DFT results

We ran r2SCAN+rVV10 on CdSiAs2(101) (I-42d) deposited on InN(11-20) (P63mc) and found that its work of separation (WoS) is 1.06 J m⁻², its closest atomic contact across the interface is 1.94 Å and its interfacial dipole shift is 0.250 eV.

When BaSe(100) (Fm-3m) deposited on ZnSb2O6(100) (P42/mnm) is calculated with r2SCAN+rVV10, the work of separation (WoS) is 0.93 J m⁻², the closest atomic contact across the interface is 2.49 Å and the interfacial dipole shift is -2.55 eV.

When TiC(100) (Fm-3m) deposited on SiSe2(010) (Ibam) is calculated with r2SCAN+rVV10 (remark: this method failed a lab check: work of separation), the work of separation (WoS) is 0.37 J m⁻².

When P63mc AlN(11-20) on Fm-3m Cs2TeCl6(100) is calculated with r2SCAN+rVV10, the work of separation (WoS) is 0.293 J m⁻², the closest atomic contact across the interface is 2.36 Å and the interfacial dipole shift is 2.06 eV.

We ran r2SCAN+rVV10 on F-43m BAs(110) on F-43m CdSe(110) and found that its work of separation (WoS) is 0.76 J m⁻², its closest atomic contact across the interface is 2.08 Å and its interfacial dipole shift is 0.50 eV.

We ran r2SCAN+rVV10 on MoS2(0001) (R3m) deposited on GaAs(111)A (F-43m), coincidence cell 3 and found that its work of separation (WoS) is 0.369 J m⁻², its closest atomic contact across the interface is 3.25 Å and its interfacial dipole shift is 0.247 eV.

When I-42d ZnCN2(110) on P-3m1 CaZn2As2(10-11) is calculated with r2SCAN+rVV10, the work of separation (WoS) is 0.571 J m⁻², the closest atomic contact across the interface is 2.08 Å and the interfacial dipole shift is 0.642 eV.

We ran r2SCAN+rVV10 on BaF2(110) (Fm-3m) deposited on LuNiSb(110) (F-43m), coincidence cell 2 and found that its work of separation (WoS) is 0.864 J m⁻², its closest atomic contact across the interface is 2.13 Å and its interfacial dipole shift is -2.34 eV.